Simulation summary

r2SCAN with HSE06 band edges predicts that a C substitutional on O in triclinic In$_{2}$O$_{5}$P (P$\bar{1}$) (Wyckoff 2i, x = 0.21, y = 0.18, z = 0.71, growth conditions giving the defect its lowest formation energy) has an E$_{form}$ at the VBM (q = -1) of 5.81 eV and an E$_{form}$ at the VBM (q = -2) of 8.15 eV. r2SCAN with HSE06 band edges predicts that the H interstitial in orthorhombic Ag$_{2}$O$_{3}$ (Fdd2) (in equilibrium with the host's decomposition products) has an E$_{form}$ at the VBM (q = +1) of -1.21 eV and an E$_{form}$ at the VBM (q = 0) of 0.47 eV. r2SCAN+rVV10 with HSE06 band edges gives an Y antisite on the Sc site in monoclinic In$_{3}$Sc$_{2}$YSe$_{6}$ (C2/m) (at the chemical potential limit most favorable to the defect) an E$_{form}$ at the VBM (q = 0) of 0.02 eV. r2SCAN with HSE06 band edges predicts that a Eu substitutional on Sb in orthorhombic Sb$_{2}$O$_{3}$ (Pccn) (at the chemical potential limit most favorable to the defect) (remark: further charges may be stable) has an E$_{form}$ at the VBM (q = +2) of 1.57 eV, an E$_{form}$ at the VBM (q = 0) of 1.33 eV and an E$_{form}$ at the VBM (q = -1) of 2.85 eV. r2SCAN with HSE06 band edges predicts that V on Zn's site in Ag2ZnIn2S5 (Cm) (in the growth that favours it most) (remark: further charges may be stable) has an E$_{form}$ at the VBM (q = +2) of 0.69 eV, an E$_{form}$ at the VBM (q = +1) of 0.09 eV and an E$_{form}$ at the VBM (q = 0) of 1.20 eV. r2SCAN+rVV10 with HSE06 band edges predicts that a Mg substitutional on Al in orthorhombic ordered Ga$_{0.2}$Al$_{0.8}$Sb (Imm2) (Wyckoff 4d, x = 0, y = 0.2, z = 0.0, most favourable chemical potentials for this defect) has an E$_{form}$ at the VBM (q = 0) of 0.94 eV and an E$_{form}$ at the VBM (q = -1) of 0.97 eV. r2SCAN+rVV10 with HSE06 band edges gives a N substitutional on Se in monoclinic TlSbP$_{2}$Se$_{6}$ (P2$_{1}$) (2a position (0.15, 0.41, 0.52), optimal growth conditions for forming this defect) (remark: further charges may be stable) an E$_{form}$ at the VBM (q = +1) of 2.94 eV and an E$_{form}$ at the VBM (q = -1) of 2.50 eV. r2SCAN with HSE06 band edges predicts that a Ba substitutional on Sr in rock-salt SrO (Fm$\bar{3}$m) (at the chemical potential limit most favorable to the defect) has an E$_{form}$ at the VBM (q = +1) of -0.08 eV and an E$_{form}$ at the VBM (q = 0) of 0.48 eV. r2SCAN+rVV10 with HSE06 band edges gives Se vacancy in Ba2P2Se6 (P21/c) (site 4e at 0.33 0.52 0.26, in the growth that favours it most) an E$_{form}$ at the VBM (q = +2) of 0.13 eV, an E$_{form}$ at the VBM (q = +1) of 0.19 eV and an E$_{form}$ at the VBM (q = 0) of 0.58 eV. r2SCAN with HSE06 band edges predicts that F on Se's site in wurtzite BeSe (P63mc) (in the growth that favours it most) has an E$_{form}$ at the VBM (q = +1) of 0.44 eV, an E$_{form}$ at the VBM (q = 0) of 3.18 eV and an E$_{form}$ at the VBM (q = -1) of 6.00 eV. r2SCAN with HSE06 band edges gives a Mo monovacancy in double perovskite MoMgSr$_{2}$O$_{6}$ (I4/m) (at the chemical potential limit most favorable to the defect) (remark: further charges may be stable) an E$_{form}$ at the VBM (q = -2) of 11.34 eV, an E$_{form}$ at the VBM (q = -3) of 14.16 eV, an E$_{form}$ at the VBM (q = -4) of 16.74 eV, an E$_{form}$ at the VBM (q = -5) of 19.35 eV and an E$_{form}$ at the VBM (q = -6) of 21.88 eV. r2SCAN with HSE06 band edges predicts that a Ho substitutional on Zn in rhombohedral Al$_{10}$ZnO$_{16}$ (R3m) (at the chemical potential limit most favorable to the defect) (remark: further charges may be stable) has an E$_{form}$ at the VBM (q = +1) of -1.88 eV. r2SCAN with HSE06 band edges gives the Li interstitial in orthorhombic P$_{4}$ON$_{6}$ (Pnnm) (in equilibrium with the host's decomposition products) (remark: further charges may be stable) an E$_{form}$ at the VBM (q = +1) of -1.49 eV. r2SCAN+rVV10 with HSE06 band edges gives a S antisite on the Sn site in rhombohedral SnS$_{2}$ (R$\bar{3}$m) (3a position (0, 0, 0), optimal growth conditions for forming this defect) an E$_{form}$ at the VBM (q = 0) of 1.85 eV. r2SCAN+rVV10 with HSE06 band edges predicts that a N substitutional on S in orthorhombic Ge$_{2}$S$_{3}$ (Pnma) (Wyckoff 4c, x = 0.27, y = 0.25, z = 0.71, in the chemical potential limit that most favors the defect) (remark: further charges may be stable) has an E$_{form}$ at the VBM (q = +1) of 2.47 eV and an E$_{form}$ at the VBM (q = -1) of 2.72 eV. r2SCAN with HSE06 band edges gives a Si monovacancy in cubic Al$_{2}$Mg$_{3}$Si$_{3}$O$_{12}$ (Ia$\bar{3}$d) (at the chemical potential limit most favorable to the defect) (remark: further charges may be stable) an E$_{form}$ at the VBM (q = +2) of 2.11 eV, an E$_{form}$ at the VBM (q = +1) of 3.98 eV, an E$_{form}$ at the VBM (q = 0) of 6.46 eV, an E$_{form}$ at the VBM (q = -1) of 9.76 eV, an E$_{form}$ at the VBM (q = -2) of 12.68 eV and an E$_{form}$ at the VBM (q = -3) of 15.92 eV.